DFT results

When K₂RbBiF₆ in R3 is calculated with SevenNet-l3i5 (machine-learned potential), the unit cell volume (hexagonal axes, Z = 3) is 656.5 Å³. When In₆Se₇ in P2₁/m is calculated with SevenNet-0 (machine-learned potential), the unit cell volume is 705.5 Å³ and the number of atoms in the cell is 26. We ran MACE-MPA-0 (machine-learned potential) on Al₃NPSb in P3m1 and found that its cell volume V is 115.4 Å³ and its number of atoms in the cell is 6. When Au₅Al in P6̄2m is calculated with r²SCAN, the unit cell volume (6 atoms) is 102.1 Å³. We ran GGA-PBEsol on Na2LaNdO4 in I-4m2 and found that its conventional cell volume is 247.3 Å³ and its number of atoms in the cell is 16. When K₂CdGe in Cmcm is calculated with SCAN+rVV10, the cell volume V (16 atoms) is 523.0 Å³ and the volume per atom is 32.69 Å³. We ran EAM (force field) on FePdNi₂ in P4/mmm and found that its volume of the conventional unit cell is 49.01 Å³, its number of atoms in the cell is 4 and its volume per atom is 12.25 Å³. We ran GGA-PBEsol on ScHfNbO₆ in P3̄1c and found that its unit cell volume (18 atoms) is 214.8 Å³ and its volume per atom is 11.93 Å³. When Hf₂WRe₂Os in P4/mmm is calculated with r²SCAN, the volume of the conventional unit cell is 99.36 Å³, the number of formula units Z is 1 and the volume per atom is 16.56 Å³. When Cu4PtAl5 in P4/mmm is calculated with r²SCAN, the volume of the conventional unit cell (Z = 1) is 132.8 Å³ and the volume per atom is 13.28 Å³. We ran r²SCAN on CeSi₂O₆ in P3̄1m and found that its cell volume (Z = 1) is 93.60 Å³. When CsKMgTe₂ in P4̄m2 is calculated with GGA-PBEsol, the volume of the unit cell (5 atoms) is 203.9 Å³ and the volume per atom is 40.77 Å³. We ran r²SCAN on Y₃Zn₂Ga in P3̄m1 and found that its unit cell volume (6 atoms) is 136.0 Å³. When BaSrCa2I8 in Immm is calculated with GGA-PBEsol, the unit-cell volume (24 atoms) is 1098 Å³ and the volume per atom is 45.74 Å³. We ran r²SCAN on Ti₃Re₂FeO in Fd3̄m and found that its unit cell volume (Z = 16) is 1514 Å³. We ran GGA-PBEsol on Fr₂CuAgO₄ in Amm2 and found that its volume of the unit cell (Z = 2) is 378.4 Å³. When BeTe in Pnnm is calculated with r2SCAN+rVV10, the unit cell volume is 188.5 Å³ and the number of atoms in the cell is 8. We ran DFT-LDA on CdSnO₃ in P2₁/m and found that its unit cell volume is 146.1 Å³, its number of formula units Z is 2 and its volume per atom is 14.61 Å³. We ran r2SCANh on In₂AlRhS₆ in R3 and found that its volume of the conventional unit cell (hexagonal axes, 30 atoms) is 578.1 Å³. We ran r2SCAN+D3(BJ)+SOC on double perovskite Cs2AgInF6 in Fm-3m and found that its cell volume (Z = 4) is 733.1 Å³. When Ba₃Si₄P₆ in P2₁/m is calculated with r2SCAN+rVV10, the conventional cell volume is 624.8 Å³ and the number of formula units Z is 2. When fluorite-type PtSn₂ is calculated with optB86b-vdW, the unit cell volume (Z = 4) is 275.2 Å³. We ran SevenNet-0 (machine-learned potential) on Cr12AlGaGe2 in Fm-3 and found that its unit cell volume is 774.4 Å³, its number of atoms in the cell is 64 and its volume per atom is 12.10 Å³. We ran RPBE on BaAuBi in P6₃/mmc and found that its conventional cell volume is 210.9 Å³, its number of atoms in the cell is 6 and its volume per atom is 35.15 Å³. When Zr3NbTi4Si8 in Pmm2 is calculated with PET-OMat-S (machine-learned potential), the unit cell volume is 260.3 Å³ and the number of atoms in the cell is 16. When Co2ZnAl in Fm-3m is calculated with r²SCAN, the volume of the conventional unit cell (16 atoms) is 183.7 Å³. We ran r2SCAN+rVV10 on LiPr₂BN₂Te₂ in C2 and found that its unit cell volume (Z = 4) is 706.6 Å³. We ran r²SCAN on Ba₃CaTi₄O₁₂ in Pmm2 and found that its unit cell volume (20 atoms) is 253.8 Å³. When AlGaV2O8 in Cm is calculated with r2SCAN-L, the volume of the unit cell (24 atoms) is 265.1 Å³ and the volume per atom is 11.05 Å³. When Sc₂Ti₃N₃ in P6₃/mmc is calculated with r²SCAN, the volume of the conventional unit cell is 201.1 Å³ and the number of formula units Z is 2. We ran r²SCAN on Mg₄AgAu₂ in R3̄m and found that its volume of the unit cell (hexagonal axes) is 403.6 Å³, its number of formula units Z is 3 and its volume per atom is 19.22 Å³. When TaWSSe3 in P3m1 is calculated with PBE+D3(BJ), the unit cell volume is 119.6 Å³, the number of formula units Z is 1 and the volume per atom is 19.93 Å³.